DFT results

## ordered Zr0.5Ti0.5O2 in P2/c, O-site Cl (ClO), 4g (0.24, 0.08, 0.59), in the defect's most favourable growth limit
r2SCAN with HSE06 band edges results
remark: further charges may be stable
E_f(q = +1, EF = E_VBM): -1.31 eV
E_f(q = 0, EF = E_VBM): 2.77 eV